{"compound": "tetragonal CuFeN", "space_group": "No. 129", "method": "PBEsol+SOC", "density of states within about 0.2 eV of the Fermi level [states/eV per atom]": 0.801, "largest spin moment on one atom [μB]": 1.802, "largest orbital moment on one atom, in size [μB]": 0.002}
{"compound": "trigonal Bi2PbSrLi2", "space_group": "No. 164", "method": "HSE06", "volume [Å³ per atom]": 28.0}
{"compound": "orthorhombic SnGaCa4N2", "space_group": "No. 38", "method": "r2SCAN", "nearest neighbours (Ca–N) [Å]": 2.36, "nearest neighbours (Ga–Sn) [Å]": 2.87}
{"compound": "monoclinic Ag2Se2O7", "space_group": "No. 14", "method": "r2SCAN", "electrons per atom (filled shells, Ag 4d)": 9.9, "band centre from the valence band top (filled shells, Ag 4d) [eV]": -1.29, "electrons per atom (filled shells, Se 4p)": 1.4, "band centre from the valence band top (filled shells, Se 4p) [eV]": -6.70, "electrons per atom (filled shells, O 2p)": 4.8, "band centre from the valence band top (filled shells, O 2p) [eV]": -3.92}
{"compound": "rhombohedral Ti8C5(01-12)/rock-salt MgO(100) interface", "method": "r²SCAN+rVV10", "remark": "this method failed a lab check: work of separation", "work of separation [J/m²]": 2.43}
{"compound": "amorphous SiN1.333", "system": "substitutional Sn on the Si site, site-averaged, EF at VBM, referenced to α-Sn (grey) and elemental Si", "method": "r2SCAN", "remark": "the same calculation in HSE06 failed its lab check in oxides; a learned potential made the glass", "formation energy (charge +1) [eV]": 4.30, "formation energy (charge 0) [eV]": 4.18, "formation energy (charge -1) [eV]": 6.21, "formation energy (charge -2) [eV]": 8.02}
{"compound": "tetragonal Sn2Cu4MgSc", "space_group": "No. 123", "system": "119Sn Mössbauer spectrum", "method": "r2SCAN", "mean isomer shift against CaSnO3 or SnO2 [mm/s]": 1.45}
{"compound": "tetragonal AgRuSr2N", "space_group": "No. 123", "method": "r2SCAN", "field gradient Vzz (Sr) [×10²¹ V/m²]": -9.66, "field gradient's asymmetry (Sr)": 0.34, "quadrupole coupling size (Sr) [MHz]": 71.3, "highest NQR line (Sr) [MHz]": 11.8, "field gradient Vzz (Ru) [×10²¹ V/m²]": -21.2, "field gradient's asymmetry (Ru)": 0.00}
{"compound": "monoclinic Cu2YO4 (111) surface", "space_group": "No. 15", "system": "top layer O, then YO, from the bulk band edges", "method": "r2SCAN", "surface electron affinity [eV]": 4.82}
{"compound": "cubic SrBaAs", "space_group": "No. 216", "method": "r²SCAN+rVV10", "electrons per atom (filled shells, Ba 5p)": 6.0, "band centre from the Fermi level (filled shells, Ba 5p) [eV]": -14.47, "electrons per atom (filled shells, As 4s)": 1.8, "band centre from the Fermi level (filled shells, As 4s) [eV]": -10.51, "electrons per atom (filled shells, As 4p)": 4.9, "band centre from the Fermi level (filled shells, As 4p) [eV]": -2.62}
{"compound": "monoclinic tin(IV) bromide", "space_group": "No. 14", "method": "r²SCAN+rVV10", "bulk over shear modulus": 1.55, "longitudinal sound speed [km/s]": 1.94, "transverse sound speed [km/s]": 1.14, "mean sound speed [km/s]": 1.27, "Debye temperature [K]": 115, "minimum lattice thermal conductivity [W/(m K)]": 0.22}
{"compound": "trigonal PdCaTeO6", "space_group": "No. 163", "method": "r2SCAN", "mean electron effective mass [electron masses]": 5.00}
{"compound": "tetragonal ZnSnAs2(100)/tetragonal InGaP2(001) [zincblende (100)] interface, lattice match 4", "method": "r²SCAN+rVV10", "shortest distance across [Å]": 2.32}
{"compound": "Y2MnInC", "space_group": "P4/mmm", "method": "r2SCAN", "Curie Weiss temperature [K]": -711, "fastest magnon speed [km/s]": 93}
{"compound": "trigonal PtMnBaO6", "space_group": "No. 149", "method": "r2SCAN", "bulk over shear modulus": 2.58, "longitudinal sound speed [km/s]": 4.96, "transverse sound speed [km/s]": 2.51, "mean sound speed [km/s]": 2.81, "Debye temperature [K]": 344, "minimum lattice thermal conductivity [W/(m K)]": 0.94}
{"compound": "orthorhombic MoCrN2", "space_group": "No. 31", "method": "r2SCAN", "largest atomic moment [μB]": 2.18, "magnetisation [T]": 0.00}
{"compound": "BaAsO3", "space_group": "Fm-3m", "method": "vdW-DF2", "bulk modulus [GPa]": 115}
{"compound": "Ag3MnF7", "space_group": "Cm", "method": "optB88-vdW", "largest spin moment on one atom [μB]": 2.665}
{"compound": "tetragonal BiCa4PO", "space_group": "No. 107", "method": "r2SCAN", "nearest neighbours (Ca–O) [Å]": 2.29, "nearest neighbours (Ca–P) [Å]": 2.89, "nearest neighbours (Ca–Bi) [Å]": 3.20}
{"compound": "orthorhombic Pd3Ge", "space_group": "No. 71", "method": "r2SCAN", "states at the Fermi level [per eV per atom]": 0.44}
{"compound": "rhombohedral Ni3CuS8", "space_group": "No. 148", "method": "r2SCAN", "electrons per atom (filled shells, Cu 3d)": 9.6, "band centre from the Fermi level (filled shells, Cu 3d) [eV]": -2.54, "electrons per atom (filled shells, Ni 3d)": 8.5, "band centre from the Fermi level (filled shells, Ni 3d) [eV]": -3.07, "electrons per atom (filled shells, S 3p)": 4.4, "band centre from the Fermi level (filled shells, S 3p) [eV]": -4.79}
{"compound": "NiGe", "space_group": "P4/nmm", "system": "(001) surface, 19.2 Å film", "method": "r2SCAN", "work function [eV]": 4.77}
{"compound": "P-4m2 AlInAs2(100) [zincblende (110)] on Pnma BaCu2S2(001)", "method": "r²SCAN+rVV10", "work of separation [J/m²]": 1.19, "shortest distance across [Å]": 2.20, "interface dipole [eV]": -0.0739}
{"compound": "orthorhombic NbLiRb2Se4", "space_group": "No. 70", "method": "r²SCAN+rVV10", "energy above hull [meV/atom]": 23, "cohesive energy [eV/atom]": 3.88, "density [g/cm³]": 3.86}
{"compound": "rock salt silver chloride", "expt.": "bulk modulus = 43.9 GPa", "method": "PBE0", "bulk modulus [GPa]": 43}
{"compound": "tetragonal SnGaCuNiLa", "space_group": "No. 129", "method": "r2SCAN", "states at Fermi level with spin-orbit coupling [per eV per atom]": 0.59}
{"compound": "orthorhombic CuHo2Ge6", "space_group": "No. 38", "method": "r2SCAN", "resistivity times mean free path along worst axis [×10⁻¹⁶ Ω m²]": 36.6}
{"compound": "rhombohedral Ba3P2O8", "space_group": "No. 166", "system": "+6.75% [1-100]/[11-20] shear strain", "method": "PBEsol", "computed smallest direct gap [eV]": 5.345}
{"compound": "monoclinic K2FeF5·H2O", "space_group": "No. 15", "method": "r²SCAN+U", "largest spin moment within a sphere [μB]": 4.07}
{"compound": "tetragonal Pt4Pd3Cr", "space_group": "No. 139", "method": "r2SCAN", "plasma frequency [eV]": 5.15, "rms Fermi velocity [×10⁵ m/s]": 3.49, "resistivity times mean free path [×10⁻¹⁶ Ω m²]": 7.93, "lowest plasma frequency [eV]": 4.17, "highest plasma frequency [eV]": 5.58, "resistivity times mean free path along best axis [×10⁻¹⁶ Ω m²]": 7.06}
{"compound": "triclinic Cs4PdP2O8", "space_group": "No. 2", "method": "r²SCAN shifted to the HSE06 gap", "onset of direct absorption at 1 per μm [eV]": 4.99, "computed onset above band gap [eV]": 1.03, "onset of direct absorption at 10 per μm [eV]": 5.54, "direct absorption at 589 nm [per μm]": 0.00, "efficiency of an ideal solar cell 0.5 μm thick by direct absorption [%]": 0.0}
{"compound": "cubic barium sulfide", "space_group": "No. 221", "system": "1.5 GPa", "method": "LDA", "remark": "doubtful", "hole mass (harmonic mean over directions) [m_e]": 0.431}